DFT results

## cubic perovskite BaZrO3, (210) surface plane, terminated by a half layer of BaO over ZrO2, from the bulk band edges
r²SCAN results
surface ionization energy: 4.75 eV

## CsSr2Nb3O10 [P4/mmm], (101) surface, ending in half a plane of O over O and Sr, from the bulk band edges
HSE results
surface ionization energy: 6.67 eV

## LaH2Cl [R-3m], 2D form, 1 layer
rVV10 results
surface ionization energy: 6.42 eV

## olivine Mn2GeS4, (100) surface plane, terminated by Mn over 2 S, from the bulk band edges
HSE results
surface ionization energy: 6.62 eV

## full-Heusler Na2TlSb, (111) surface plane
r2SCAN+rVV10 results
surface ionization energy: 3.40 eV

## Sr5SeS4 [C2/m], (101) surface plane, terminated by Sr5SeS4 over Sr5SeS4, from the bulk band edges
r2SCAN+rVV10 results
surface ionization energy: 4.78 eV

## Cd2ZnWO6 [P21/c], (010) surface, 11.0 Å film
HSE results
surface ionization energy: 7.61 eV

## Ca2SeS [R-3m], (10-14) surface plane
r2SCAN+rVV10 results
surface ionization energy: 4.96 eV

## Ba8HfTi7O24 [I4mm], (100) surface plane, terminated by HfTi7O16 over Ba8O8, from the bulk band edges
r²SCAN results
surface ionization energy: 6.65 eV

## orthorhombic Ag2SO4, (010) surface plane, terminated by 2 O over Ag, from the bulk band edges
HSE results
surface ionization energy: 7.22 eV

## InSbSe3 [Pnma], (102) surface, ending in Se over InSbSe, from the bulk band edges
HSE results
surface ionization energy: 6.10 eV

## Sr5CaO6 [C2/m], (131) surface plane, terminated by Sr5CaO6 over Sr5CaO6, from the bulk band edges
r²SCAN results
surface ionization energy: 4.02 eV

## SbSe2 [C2/m], (20-1) surface plane, terminated by Se over Se and Sb, from the bulk band edges
r2SCAN+rVV10 results
surface ionization energy: 5.24 eV

## TlP5 [Pmc21], (010) surface, ending in Tl over P, from the bulk band edges
HSE results
surface ionization energy: 4.99 eV

## MgSiAsP [Cc], (001) surface plane, terminated by a half layer of MgSi over AsP, from the bulk band edges
r²SCAN results
surface ionization energy: 4.89 eV

## t-HfO2, (001) surface plane, terminated by O over Hf, from the bulk band edges
HSE results
surface ionization energy: 9.03 eV